Compound	Symmetry	Method	Result
InRuZr6Si	P-6	DFT (LDA)	volume of the conventional unit cell (Z = 1) 177.6 Å³; volume per atom 19.73 Å³
ilmenite-type LiAsO3	-	DFT-PBEsol	unit cell volume (hexagonal axes) 289.3 Å³; number of formula units Z 6; volume per atom 9.643 Å³
RbBe2Cl5	P31m	DFT-PBE	volume of the conventional unit cell 207.0 Å³; number of formula units Z 1; volume per atom 25.88 Å³
SnHfO4	Pmmm	DFT (r2SCAN)	unit-cell volume 147.5 Å³; number of formula units Z 2
ordered MgAuAl0.75Ga0.25	P-43m	PET-OMAD-S (machine-learned potential)	volume of the unit cell (12 atoms) 236.0 Å³
LaLuS3	Cmcm	r2SCAN+rVV10	unit cell volume (20 atoms) 466.8 Å³; volume per atom 23.34 Å³
NiCoTe4	C2/m	SevenNet-l3i5 (machine-learned potential)	conventional cell volume (12 atoms) 280.0 Å³; volume per atom 23.34 Å³
MoHfN2	P-3m1	DFT-PBE	unit cell volume 43.98 Å³; number of atoms in the cell 4
AlB4N4P	R3m	DFT (r2SCAN)	unit cell volume (hexagonal axes) 238.0 Å³; number of formula units Z 3
RuZnLaSrO6	Pc	DFT (r2SCAN)	volume of the conventional unit cell (20 atoms) 247.6 Å³
A15 Fe	-	EAM (force field)	unit cell volume (8 atoms) 93.35 Å³
In2Zr2Se3S3	Pm	DFT (r2SCAN)	cell volume 246.6 Å³; number of formula units Z 1
Au3Pt	R-3m	DFT (r2SCAN)	cell volume V (hexagonal axes) 202.6 Å³; number of formula units Z 3; volume per atom 16.88 Å³
C	R-3m	rev-vdW-DF2	unit cell volume (hexagonal axes, 12 atoms) 107.5 Å³
Sc3AlO6	R3	DFT-PBEsol	unit cell volume (hexagonal axes, Z = 3) 320.8 Å³
PtKRbF6	P312	SevenNet-0 (machine-learned potential)	unit cell volume (9 atoms) 192.0 Å³
MgLu2Se4	R-3m	DFT (r2SCAN)	unit cell volume (hexagonal axes) 538.9 Å³; number of formula units Z 3; volume per atom 25.66 Å³
SrRhIrSn2	P4/nmm	DFT (r2SCAN)	cell volume V (10 atoms) 222.5 Å³
rhodochrosite (MnCO3)	-	DFT-PBE	volume of the conventional unit cell (hexagonal axes, Z = 6) 315.2 Å³
β-tin Si	I41/amd	revTPSS	unit cell volume (4 atoms) 59.27 Å³
InHgBi2P2	Pm	DFT (r2SCAN)	unit-cell volume 154.6 Å³; number of formula units Z 1
HfScS3	P2_1/m	DFT (r2SCAN)	volume of the conventional unit cell (10 atoms) 209.8 Å³
Ni4Ca2Ge3As	P4mm	DFT (r2SCAN)	unit cell volume (Z = 1) 163.3 Å³
Pt2CdMgO6	R3	MACE-MPA-0+D3(BJ) (machine-learned potential)	cell volume (hexagonal axes) 341.1 Å³; number of formula units Z 3
EuGe2-type CaSi2	P-3m1	PET-OMat-S (machine-learned potential)	volume of the unit cell 64.26 Å³; number of formula units Z 1
Sr12Ca6Mg	R-3	DFT (r2SCAN)	unit cell volume (hexagonal axes) 2926 Å³; number of atoms in the cell 57
Li2SiAs2	C2/c	DFT (r2SCAN)	volume of the conventional unit cell (Z = 4) 401.2 Å³
PtNi	P-3m1	DFT-PBE	unit cell volume 55.06 Å³; number of formula units Z 2; volume per atom 13.77 Å³
AuGa3In2As6	P3m1	DFT (LDA)	cell volume 289.0 Å³; number of formula units Z 1
Hf2Si3Ge5	I-4m2	DFT-PBEsol	volume of the conventional unit cell 475.1 Å³; number of formula units Z 2; volume per atom 23.76 Å³
MgZn3Sb3	R-3	DFT (r2SCAN)	unit cell volume (hexagonal axes, 42 atoms) 1024 Å³; volume per atom 24.37 Å³
ScHfN2	R-3m	DFT-PBEsol	unit cell volume (hexagonal axes, 12 atoms) 135.0 Å³